{"formula": "Dy5InGe2", "sg": "I4/mcm, no. 140", "xc": "DFT (r2SCAN)", "volume of the unit cell [Å³]": 840.3, "number of atoms in the cell": 32}
{"formula": "Au3Cu", "sg": "Pm-3m", "xc": "DFT (PBEsol)", "volume of the unit cell [Å³]": 62.65, "number of atoms in the cell": 4}